Calculated properties

YIn<sub>2</sub>Sn (P4/mmm)
functional: r2SCAN+rVV10
volume of the conventional unit cell: 98.60 Å³
number of atoms in the cell: 4

V<sub>3</sub>Ta<sub>5</sub> (P4/mmm)
functional: r2SCAN+rVV10+SOC
volume of the conventional unit cell (Z = 1): 129.1 Å³